Computed values

Within r²SCAN+SOC, holes in Ba3Y4O9 (space group R32) is found to have a highest power factor over relaxation time (600 K) of 12 ×10¹⁰ W/(m K² s).

Within r²SCAN+SOC, mobile electrons in monoclinic C12H16Br2N2Na2O7S2 (space group C2) (remark: The electrons are so heavy that they may hop rather than move in bands, which the calculation assumes) is found to have a highest power factor over relaxation time (300 K) of 8.0 ×10¹⁰ W/(m K² s).

Within r²SCAN+SOC, mobile electrons in hexagonal LaInO3 (space group P6_3/mmc) is found to have a highest power factor over relaxation time (300 K) of 2.6 ×10¹⁰ W/(m K² s), a highest power factor over relaxation time (600 K) of 7.5 ×10¹⁰ W/(m K² s) and a highest power factor over relaxation time (900 K) of 13 ×10¹⁰ W/(m K² s).

Within r²SCAN+SOC, mobile electrons in monoclinic C6H3KN2O4 (space group Cc) is found to have a highest power factor over relaxation time (300 K) of 8.5 ×10¹⁰ W/(m K² s), a highest power factor over relaxation time (600 K) of 16 ×10¹⁰ W/(m K² s) and a highest power factor over relaxation time (900 K) of 20 ×10¹⁰ W/(m K² s).

Holes in the valence band of Dion–Jacobson layered perovskite CsLaNb2O7 was studied in r²SCAN+SOC, where its highest power factor over relaxation time (300 K) equals 12 ×10¹⁰ W/(m K² s), its highest power factor over relaxation time (600 K) equals 29 ×10¹⁰ W/(m K² s) and its highest power factor over relaxation time (900 K) equals 37 ×10¹⁰ W/(m K² s).

Mobile electrons in hexagonal CsDyS2 (space group P6_3/mmc) was studied in hybrid DFT (HSE06), where its highest power factor over relaxation time (300 K) equals 11 ×10¹⁰ W/(m K² s), its highest power factor over relaxation time (600 K) equals 30 ×10¹⁰ W/(m K² s) and its highest power factor over relaxation time (900 K) equals 51 ×10¹⁰ W/(m K² s).

Within r²SCAN+SOC, mobile electrons in tetragonal Ba2Lu2O5 (space group P4/mmm) is found to have a highest power factor over relaxation time (300 K) of 3.4 ×10¹⁰ W/(m K² s), a highest power factor over relaxation time (600 K) of 9.2 ×10¹⁰ W/(m K² s) and a highest power factor over relaxation time (900 K) of 16 ×10¹⁰ W/(m K² s).

Holes in the valence band of monoclinic NbBr4 (space group C2/m) was studied in HSE06+SOC (remark: The holes are so heavy that they may hop rather than move in bands, which the calculation assumes), where its highest power factor over relaxation time (300 K) equals 6.2 ×10¹⁰ W/(m K² s), its highest power factor over relaxation time (600 K) equals 4.6 ×10¹⁰ W/(m K² s) and its highest power factor over relaxation time (900 K) equals 6.5 ×10¹⁰ W/(m K² s).

Holes in Mg2TaN3 (space group Cmc21) was studied in r²SCAN+SOC, where its highest power factor over relaxation time (300 K) equals 23 ×10¹⁰ W/(m K² s), its highest power factor over relaxation time (600 K) equals 44 ×10¹⁰ W/(m K² s) and its highest power factor over relaxation time (900 K) equals 51 ×10¹⁰ W/(m K² s).

Holes in the valence band of triclinic In2SiS3 (space group P-1) was studied in HSE06+SOC, where its highest power factor over relaxation time (300 K) equals 10 ×10¹⁰ W/(m K² s), its highest power factor over relaxation time (600 K) equals 27 ×10¹⁰ W/(m K² s) and its highest power factor over relaxation time (900 K) equals 39 ×10¹⁰ W/(m K² s).

Holes in the valence band of tetragonal BaSr2GaO4F (space group I4/mcm) was studied in HSE06+SOC, where its highest power factor over relaxation time (300 K) equals 15 ×10¹⁰ W/(m K² s), its highest power factor over relaxation time (600 K) equals 21 ×10¹⁰ W/(m K² s) and its highest power factor over relaxation time (900 K) equals 22 ×10¹⁰ W/(m K² s).

Electrons in Y2Mo4O15 (space group P21/c) was studied in r²SCAN+SOC, where its highest power factor over relaxation time (300 K) equals 2.9 ×10¹⁰ W/(m K² s) and its highest power factor over relaxation time (600 K) equals 2.7 ×10¹⁰ W/(m K² s).

Holes in SrHfO3 (space group R-3c) was studied in HSE06+SOC, where its highest power factor over relaxation time (300 K) equals 35 ×10¹⁰ W/(m K² s), its highest power factor over relaxation time (600 K) equals 63 ×10¹⁰ W/(m K² s) and its highest power factor over relaxation time (900 K) equals 76 ×10¹⁰ W/(m K² s).

Holes in AgC5O3NH4S (space group C2) was studied in r²SCAN+SOC (remark: The holes are so heavy that they may hop rather than move in bands, which the calculation assumes), where its highest power factor over relaxation time (300 K) equals 6.7 ×10¹⁰ W/(m K² s), its highest power factor over relaxation time (600 K) equals 7.1 ×10¹⁰ W/(m K² s) and its highest power factor over relaxation time (900 K) equals 6.4 ×10¹⁰ W/(m K² s).

Within r²SCAN+SOC, electrons in RbOH (space group Cmc21) is found to have a highest power factor over relaxation time (300 K) of 2.7 ×10¹⁰ W/(m K² s), a highest power factor over relaxation time (600 K) of 7.4 ×10¹⁰ W/(m K² s) and a highest power factor over relaxation time (900 K) of 13 ×10¹⁰ W/(m K² s).

Mobile electrons in orthorhombic Sr3Ga2N4 (space group Pnna) was studied in HSE06+SOC, where its highest power factor over relaxation time (300 K) equals 2.1 ×10¹⁰ W/(m K² s), its highest power factor over relaxation time (600 K) equals 5.9 ×10¹⁰ W/(m K² s) and its highest power factor over relaxation time (900 K) equals 10 ×10¹⁰ W/(m K² s).